Calculated properties

According to PET-OMat, harmonic (on a structure that the potential relaxed and DFT didn't), tetragonal NbOTe (P4/nmm) has a ratio of the lowest phonon gap's upper edge to its lower (1 if there is no gap) by a learned potential of 1, a zero-point energy by a learned potential of 45.6 meV per atom, a vibrational entropy at 298 K by a learned potential of 86.1 J/(mol K) and a harmonic heat capacity at 298 K by a learned potential of 64.5 J/(mol K).

At the a learned potential, harmonic, on a structure that the potential relaxed and DFT didn't level, hexagonal CaAl2P2 (P63/mmc) shows a ratio of the lowest phonon gap's upper edge to its lower (1 if there is no gap) by a learned potential of 1, a zero-point energy by a learned potential of 48.3 meV per atom and a vibrational entropy at 298 K by a learned potential of 117.0 J/(mol K).

At the a learned potential, harmonic, on a structure that the potential relaxed and DFT didn't level, CuS2 (Pnnm) (element: Cu) shows a ratio of the lowest phonon gap's upper edge to its lower (1 if there is no gap) by a learned potential of 1.76, a zero-point energy by a learned potential of 39.2 meV per atom, a vibrational entropy at 298 K by a learned potential of 90.0 J/(mol K), a mean frequency of Cu's vibrations by a learned potential of 123 cm⁻¹ and a root-mean-square displacement of Cu along one axis at 298 K by a learned potential of 0.108 Å.

At the a learned potential, harmonic, on a structure that the potential relaxed and DFT didn't level, rhombohedral La2Si6O15 (R-3c) shows a ratio of the lowest phonon gap's upper edge to its lower (1 if there is no gap) by a learned potential of 1.02, a zero-point energy by a learned potential of 95.0 meV per atom and a vibrational entropy at 298 K by a learned potential of 363 J/(mol K).

According to PET-MAD, harmonic (on a structure that the potential relaxed and DFT didn't), tetragonal BaMg2As2 (I4/mmm) (element: Ba) has a ratio of the lowest phonon gap's upper edge to its lower (1 if there is no gap) by a learned potential of 1.16, a zero-point energy by a learned potential of 31.1 meV per atom, a vibrational entropy at 298 K by a learned potential of 179.5 J/(mol K), a harmonic heat capacity at 298 K by a learned potential of 116.5 J/(mol K), a mean frequency of Ba's vibrations by a learned potential of 60 cm⁻¹ and a root-mean-square displacement of Ba along one axis at 298 K by a learned potential of 0.142 Å.

At the PET-OMat, harmonic, on a structure that the potential relaxed and DFT didn't level, monoclinic PaUO4Cl2 (Cm) shows a ratio of the lowest phonon gap's upper edge to its lower (1 if there is no gap) by a learned potential of 1, a zero-point energy by a learned potential of 43.8 meV per atom and a vibrational entropy at 298 K by a learned potential of 236.8 J/(mol K).

At the a learned potential, harmonic, on a structure that the potential relaxed and DFT didn't level, monoclinic In5Sb (C2/m) shows a ratio of the lowest phonon gap's upper edge to its lower (1 if there is no gap) by a learned potential of 1, a zero-point energy by a learned potential of 13.7 meV per atom and a vibrational entropy at 298 K by a learned potential of 324.6 J/(mol K).

At the a learned potential, harmonic, on a structure that the potential relaxed and DFT didn't level, tetragonal Y2NiAu3Ge4 (P-4m2) (element: Y) shows a ratio of the lowest phonon gap's upper edge to its lower (1 if there is no gap) by a learned potential of 1.14, a zero-point energy by a learned potential of 24.3 meV per atom, a vibrational entropy at 298 K by a learned potential of 417 J/(mol K), a mean frequency of Y's vibrations by a learned potential of 114 cm⁻¹ and a root-mean-square displacement of Y along one axis at 298 K by a learned potential of 0.093 Å.

At the a learned potential, harmonic, on a structure that the potential relaxed and DFT didn't level, trigonal Gd4O5Se (P-3m1) shows a ratio of the lowest phonon gap's upper edge to its lower (1 if there is no gap) by a learned potential of 1, a zero-point energy by a learned potential of 49.0 meV per atom and a vibrational entropy at 298 K by a learned potential of 258 J/(mol K).

According to PET-MAD, harmonic (on a structure that the potential relaxed and DFT didn't), NbP (P-6m2) has a ratio of the lowest phonon gap's upper edge to its lower (1 if there is no gap) by a learned potential of 1.23, a zero-point energy by a learned potential of 47.7 meV per atom, a vibrational entropy at 298 K by a learned potential of 45.8 J/(mol K) and a harmonic heat capacity at 298 K by a learned potential of 43.6 J/(mol K).

According to a learned potential, harmonic, on a structure that the potential relaxed and DFT didn't, orthorhombic TiNbSn (Cmcm) (element: Sn) has a ratio of the lowest phonon gap's upper edge to its lower (1 if there is no gap) by a learned potential of 1, a zero-point energy by a learned potential of 32.7 meV per atom, a vibrational entropy at 298 K by a learned potential of 94.5 J/(mol K), a mean frequency of Sn's vibrations by a learned potential of 138 cm⁻¹ and a root-mean-square displacement of Sn along one axis at 298 K by a learned potential of 0.071 Å.

At the a learned potential, harmonic, on a structure that the potential relaxed and DFT didn't level, tetragonal BaInSn3 (I4mm) shows a ratio of the lowest phonon gap's upper edge to its lower (1 if there is no gap) by a learned potential of 1.18, a zero-point energy by a learned potential of 16.3 meV per atom and a vibrational entropy at 298 K by a learned potential of 251.5 J/(mol K).

According to PET-OMat, harmonic (on a structure that the potential relaxed and DFT didn't), rhombohedral NaGd3As2S2 (R-3m) has a ratio of the lowest phonon gap's upper edge to its lower (1 if there is no gap) by a learned potential of 1, a zero-point energy by a learned potential of 25.8 meV per atom, a vibrational entropy at 298 K by a learned potential of 300.8 J/(mol K) and a harmonic heat capacity at 298 K by a learned potential of 191.2 J/(mol K).

According to PET-OMat, harmonic (on a structure that the potential relaxed and DFT didn't), tetragonal Mn2Pt5Zn (P4/mmm) has a ratio of the lowest phonon gap's upper edge to its lower (1 if there is no gap) by a learned potential of 1, a zero-point energy by a learned potential of 25.0 meV per atom, a vibrational entropy at 298 K by a learned potential of 309.6 J/(mol K) and a harmonic heat capacity at 298 K by a learned potential of 192.0 J/(mol K).

According to a learned potential, harmonic, on a structure that the potential relaxed and DFT didn't, Li2Al2SeSCl4 (C2) has a ratio of the lowest phonon gap's upper edge to its lower (1 if there is no gap) by a learned potential of 1.2, a zero-point energy by a learned potential of 44.3 meV per atom and a vibrational entropy at 298 K by a learned potential of 291 J/(mol K).

At the a learned potential, harmonic, on a structure that the potential relaxed and DFT didn't level, tetragonal Li2HfCl4F2 (I4/mmm) shows a ratio of the lowest phonon gap's upper edge to its lower (1 if there is no gap) by a learned potential of 1, a zero-point energy by a learned potential of 42.6 meV per atom and a vibrational entropy at 298 K by a learned potential of 281.7 J/(mol K).

At the PET-MAD, harmonic, on a structure that the potential relaxed and DFT didn't level, CdSnP2 chalcopyrite shows a ratio of the lowest phonon gap's upper edge to its lower (1 if there is no gap) by a learned potential of 1.53, a zero-point energy by a learned potential of 35.9 meV per atom and a vibrational entropy at 298 K by a learned potential of 134.0 J/(mol K). Experimentally, it has a standard entropy of 150.7 J/(mol K).

At the a learned potential, harmonic, on a structure that the potential relaxed and DFT didn't level, orthorhombic Ba2Cd3Al (Pmc21) shows a ratio of the lowest phonon gap's upper edge to its lower (1 if there is no gap) by a learned potential of 1.3, a zero-point energy by a learned potential of 17.4 meV per atom and a vibrational entropy at 298 K by a learned potential of 288.0 J/(mol K).

According to PET-OMat, harmonic (on a structure that the potential relaxed and DFT didn't), Zr4PdAl (I422) has a ratio of the lowest phonon gap's upper edge to its lower (1 if there is no gap) by a learned potential of 1.64, a zero-point energy by a learned potential of 27.3 meV per atom, a vibrational entropy at 298 K by a learned potential of 223.8 J/(mol K) and a harmonic heat capacity at 298 K by a learned potential of 142.2 J/(mol K).

According to PET-MAD, harmonic, on a structure that the potential relaxed and DFT didn't, cubic Li2TlPb (Fm-3m) has a ratio of the lowest phonon gap's upper edge to its lower (1 if there is no gap) by a learned potential of 3.54, a zero-point energy by a learned potential of 28.0 meV per atom and a vibrational entropy at 298 K by a learned potential of 170.8 J/(mol K).

According to a learned potential, harmonic, on a structure that the potential relaxed and DFT didn't, pyrochlore Y2Ge2O7 (Fd-3m) has a ratio of the lowest phonon gap's upper edge to its lower (1 if there is no gap) by a learned potential of 1, a zero-point energy by a learned potential of 74.6 meV per atom and a vibrational entropy at 298 K by a learned potential of 176 J/(mol K).

At the a learned potential, harmonic, on a structure that the potential relaxed and DFT didn't level, rhombohedral KLiCdS2 (R3m) shows a ratio of the lowest phonon gap's upper edge to its lower (1 if there is no gap) by a learned potential of 1, a zero-point energy by a learned potential of 36.8 meV per atom and a vibrational entropy at 298 K by a learned potential of 157.0 J/(mol K).

According to PET-MAD, harmonic (on a structure that the potential relaxed and DFT didn't), orthorhombic CsCuSe (Cmcm) (element: Cs) has a ratio of the lowest phonon gap's upper edge to its lower (1 if there is no gap) by a learned potential of 1.67, a zero-point energy by a learned potential of 19.7 meV per atom, a vibrational entropy at 298 K by a learned potential of 146.4 J/(mol K), a harmonic heat capacity at 298 K by a learned potential of 72.3 J/(mol K), a mean frequency of Cs's vibrations by a learned potential of 55 cm⁻¹ and a root-mean-square displacement of Cs along one axis at 298 K by a learned potential of 0.179 Å.

According to a learned potential, harmonic, on a structure that the potential relaxed and DFT didn't, cubic ZrV2H4 (Fd-3m) (element: H) has a ratio of the lowest phonon gap's upper edge to its lower (1 if there is no gap) by a learned potential of 3.27, a zero-point energy by a learned potential of 156.9 meV per atom, a vibrational entropy at 298 K by a learned potential of 93.1 J/(mol K), a mean frequency of H's vibrations by a learned potential of 1327 cm⁻¹ and a root-mean-square displacement of H along one axis at 298 K by a learned potential of 0.131 Å.